First-principles data

At the r2SCAN+rVV10 level, CuAu(101) on HfO2(001) (baddeleyite structure) shows an interfacial distance of 1.88 Å. At the r2SCAN+rVV10 level, Pt(111) on CaO(001) shows an interfacial distance of 2.52 Å. According to r2SCAN+rVV10, Co(0001) on LiYF4(101) (scheelite structure) has an interfacial distance of 2.18 Å. At the r2SCAN+rVV10 level, Fe(110) on MgWO4(010) (wolframite structure) shows an interfacial distance of 2.05 Å. According to r2SCAN+rVV10, Mo(110) on NiSi(011) (MnP structure) has an interfacial distance of 1.73 Å. According to r2SCAN+rVV10, Tl(0001) on LiGaO2(010) (β-NaFeO2 structure) has an interfacial distance of 2.36 Å. At the r2SCAN+rVV10 level, In(101) on graphite-type C(0001) shows an interfacial distance of 3.65 Å. At the r2SCAN+rVV10 level, Cu3Au(111) on LiF(001) (rock salt structure) shows an interfacial distance of 2.86 Å. According to r2SCAN+rVV10, Pd(111) on baddeleyite-type ZrO2(−111) has an interfacial distance of 1.61 Å. At the r2SCAN+rVV10 level, Zn(0001) on Nb2O5(100) shows an interfacial distance of 2.33 Å. According to r2SCAN+rVV10, Na(110) on baddeleyite-type ZrO2(111) has an interfacial distance of 1.90 Å. At the r2SCAN+rVV10 level, In(101) on CaWO4(001) shows an interfacial distance of 2.81 Å. According to r2SCAN+rVV10, Pt(111) on WO2(100) (tugarinovite structure) has an interfacial distance of 2.08 Å. According to r2SCAN+rVV10, Mo(110) on AlPO4(10−12) has an interfacial distance of 1.36 Å. At the r2SCAN+rVV10 level, Al(001) on Sr-terminated SrHfO3(101) shows an interfacial distance of 2.37 Å. At the r2SCAN+rVV10 level, Ir(001) on CaZrO3(001) shows an interfacial distance of 2.02 Å. According to r2SCAN+rVV10, Cd(0001) on MgO(110) has an interfacial distance of 2.62 Å. According to r2SCAN+rVV10, Mo(110) on NaTaO3(010) has an interfacial distance of 2.35 Å. At the r2SCAN+rVV10 level, Li(110) on 4H-type SiC(11−20) shows an interfacial distance of 1.42 Å. According to r2SCAN+rVV10, Ir(111) on InTaO4(010) has an interfacial distance of 2.01 Å. At the r2SCAN+rVV10 level, Ir(001) on C(110) (diamond structure) shows an interfacial distance of 1.84 Å. According to r2SCAN+rVV10, CuZn(110) on BaF2(111) has an interfacial distance of 2.37 Å. At the r2SCAN+rVV10 level, Mo(110) on SrO-ended SrTiO3(001) (cubic perovskite structure) shows an interfacial distance of 2.39 Å. At the r2SCAN+rVV10 level, Rh(111) on LiCl(001) shows an interfacial distance of 2.69 Å. At the r2SCAN+rVV10 level, Rh(111) on C-terminated WC(0001) shows an interfacial distance of 1.50 Å. According to r2SCAN+rVV10, Al(001) on MoO2(010) has an interfacial distance of 1.00 Å. At the r2SCAN+rVV10 level, Pb(111) on YF3(111) shows an interfacial distance of 2.50 Å. According to r2SCAN+rVV10, Ta(110) on polar orthorhombic hafnia-type HfO2(210) has an interfacial distance of 1.38 Å. According to r2SCAN+rVV10, Sc(0001) on NiSi(111) has an interfacial distance of 1.48 Å. At the r2SCAN+rVV10 level, Y(0001) on Al-terminated V2AlC(0001) shows an interfacial distance of 2.48 Å. At the r2SCAN+rVV10 level, Ag(001) on Li2CO3(001) shows an interfacial distance of 2.54 Å. According to r2SCAN+rVV10, Sc(0001) on LaScO3(001) has an interfacial distance of 1.33 Å.